MoP2 (space group C2/m) by r²SCAN -> hull distance 35 meV/atom, cohesive energy of the solid 4.66 eV/atom, DOS at the Fermi level 0.22 per eV per atom, Sommerfeld constant without mass enhancement 1.53 mJ/(mol K²), density 5.97 g/cm3
CaRu2GeAs (space group I4mm) by r²SCAN -> hull distance 0.0 meV/atom, cohesive energy of the solid 4.95 eV/atom, DOS at the Fermi level 0.53 per eV per atom, Sommerfeld constant without mass enhancement 6.30 mJ/(mol K²), density 7.20 g/cm3
Ni2PtUO8 (space group Cmmm) by r2SCAN+U -> hull distance 52 meV/atom, DOS at the Fermi level 0.15 per eV per atom, Sommerfeld constant without mass enhancement 4.2 mJ/(mol K²), density 8.32 g/cm3, DOS at the Fermi level (SOC included) 0.17 per eV per atom
Co5 Ni2 Rh1 (space group No. 59) by r²SCAN -> hull distance 11 meV/atom, cohesive energy of the solid 4.81 eV/atom, DOS at the Fermi level 0.55 per eV per atom, Sommerfeld constant without mass enhancement 10.48 mJ/(mol K²), density 9.62 g/cm3
Al1 Cu1 Ti2 (space group No. 123) by r²SCAN -> hull distance 38 meV/atom, cohesive energy of the solid 4.50 eV/atom, DOS at the Fermi level 0.53 per eV per atom, Sommerfeld constant without mass enhancement 5.04 mJ/(mol K²), density 5.10 g/cm3
fcc copper (Cu) by r²SCAN -> hull distance 0.0 meV/atom, cohesive energy of the solid 3.89 eV/atom, DOS at the Fermi level 0.28 per eV per atom, Sommerfeld constant without mass enhancement 0.67 mJ/(mol K²), density 9.22 g/cm3; vs lab value: cohesive energy = 337.4 kJ/mol (atomization energy), Sommerfeld coefficient = 0.7 mJ/(mol K²) (ac calorimetry), density = 8.92 g/cm³ (cubic, 293 K)
SrPd2In (space group Pmmn) by r²SCAN -> hull distance 10 meV/atom, cohesive energy of the solid 3.80 eV/atom, DOS at the Fermi level 0.30 per eV per atom, Sommerfeld constant without mass enhancement 2.80 mJ/(mol K²), density 7.24 g/cm3
Cu1 La2 Pd1 Pt1 (space group No. 11) by r²SCAN -> hull distance 92 meV/atom, cohesive energy of the solid 5.08 eV/atom, DOS at the Fermi level 0.57 per eV per atom, Sommerfeld constant without mass enhancement 6.65 mJ/(mol K²), density 9.32 g/cm3, SOC-corrected formation energy -0.757 eV/atom
As2 Sc3 (space group No. 62) by r²SCAN -> hull distance 0.0 meV/atom, cohesive energy of the solid 4.89 eV/atom, DOS at the Fermi level 0.58 per eV per atom, Sommerfeld constant without mass enhancement 6.90 mJ/(mol K²), density 4.62 g/cm3
TiMnGe2 (space group Pbam) by r²SCAN -> hull distance 36 meV/atom, cohesive energy of the solid 4.32 eV/atom, DOS at the Fermi level 0.44 per eV per atom, Sommerfeld constant without mass enhancement 4.16 mJ/(mol K²), density 6.95 g/cm3
Ce1 Cl6 Cu1 Li1 (space group No. 2) by r²SCAN -> hull distance 77 meV/atom, cohesive energy of the solid 3.75 eV/atom, DOS at the Fermi level 0.92 per eV per atom, Sommerfeld constant without mass enhancement 19.53 mJ/(mol K²), density 3.20 g/cm3
Co1 Si3 Sm1 (space group No. 107) by r²SCAN -> hull distance 0.0 meV/atom, DOS at the Fermi level 0.32 per eV per atom, Sommerfeld constant without mass enhancement 3.80 mJ/(mol K²), density 6.14 g/cm3